[DFT (r2SCAN)] Ca3Zn (space group P4/mmm): V/N = 33.5 Å³ per atom
[HISS+SOC] S6 Sn2 Ti1 (space group C2/m, no. 12), constrained to the Sn2TiSe6 lattice: computed E_gap = 1.03 eV
[r2SCAN with HSE06 band edges] Al1 O6 Y3 (space group Cmc21, no. 36), Si_Al center: number of unpaired spins in charge state +1 = 0.00, number of unpaired spins in charge state 0 = 1, number of unpaired spins in charge state -1 = 0.00
[DFT (r2SCAN)] Au1 La1 O2 (space group P21/m, no. 11): E_f = -2.37 eV/atom
[r2SCAN+rVV10] C12H14N2 (space group P21): stiffness coefficient c11 = 15.4 GPa, stiffness coefficient c12 = 11.9 GPa, stiffness coefficient c13 = 9.4 GPa, stiffness coefficient c22 = 12.2 GPa, stiffness coefficient c23 = 11.6 GPa, stiffness coefficient c33 = 20.1 GPa
[PBEsol with spin–orbit coupling] B2 C1 Pt2 Y1 (space group I4/mmm, no. 139): resistivity temperature coefficient α at room temperature = 0.40 % per K, electrical resistivity at 77 K = 7.1 μΩ cm, 8 nm wire resistivity at room temperature along the best of three axes = 63 μΩ cm, current-weighted MFP at room temperature = 3.4 nm, Drude lifetime τD at room temperature = 4.5 fs, electronic part of the thermal conductivity at room temperature derived from the electrical resistivity via the W–F law = 15 W/(m·K)
[r2SCAN shifted to the HSE06 gap] Al1 F6 Np1 (space group Fm-3m, no. 225): photon energy at which the direct absorption coefficient reaches 10 μm⁻¹ = 5.89 eV, absorption coefficient at 589 nm from direct transitions = 0.00 per μm, η_max of an ideal 0.5 μm thick solar cell (direct transitions only) = 0.1 %
[DFT (r2SCAN)] Pd3 Pt1 Sr2 (space group R-3m, no. 166): stiffness coefficient c11 = 151 GPa, stiffness coefficient c12 = 75.9 GPa, stiffness coefficient c13 = 69.7 GPa, stiffness coefficient c33 = 171 GPa, stiffness coefficient c44 = 36.0 GPa, stiffness coefficient c14 = 7.0 GPa
[DFT (r2SCAN)] antiperovskite Y3AlC (remark: doubtful: differences from other cells or methods may come from unequal k-meshes, smearings or other settings; without LO-TO splitting): maximum zone-center phonon frequency (no LO-TO splitting) = 336 cm^-1
[DFT (r2SCAN)] Al1 Pd1 Pt2 Ti3 Zn2 (space group Amm2, no. 38): Ti-projected spin moment magnitude from a calculation with spin-orbit coupling = 0.47 Bohr magnetons, net spin magnetisation including spin-orbit coupling = 0.50 μB per formula unit
[DFT (r2SCAN)] (100)-oriented rock-salt HfC surface: WF = 4.16 eV; vs experiment: work function 3.26 eV (single crystal, (100) face, cold field emission tip, from FN slope and energy distribution, field emission FN plot)
[PET-OMAD-S (machine-learned potential)] Cu3 Si2 (space group C2/m, no. 12): lowest optical-branch frequency at the BZ center (negative for an imaginary mode) = 128.7 cm^-1